Simulation summary

HgO3Te (space group #2) by DFT-r2SCAN => computed minimum direct band gap 2.87 eV, computed SOC-corrected band gap 2.59 eV
ordered Mg0.5Hg0.5Te (space group #122) by DFT-HSE06 => computed minimum direct band gap 1.57 eV
InO4Ru (space group #109) by DFT-HSE06 => computed minimum direct band gap 1.83 eV, computed SOC-corrected band gap 1.83 eV
Bi2Ru3Zr2 (space group #160) by DFT-r2SCAN => computed minimum direct band gap 0.38 eV, computed SOC-corrected band gap 0.38 eV